{"formula": "ScNi5P", "sg": "P4/mmm", "xc": "r²SCAN", "D(EF) [per eV per atom]": 0.29}
{"formula": "La2Pd3Zn4Al", "sg": "P-4m2", "xc": "r²SCAN", "D(EF) [per eV per atom]": 0.52}
{"formula": "Sr3Ni2Zn2P4", "sg": "P-3m1", "xc": "r²SCAN", "D(EF) [per eV per atom]": 0.39}
{"formula": "TiMoGaC", "sg": "P63mc", "xc": "r²SCAN", "D(EF) [per eV per atom]": 0.41}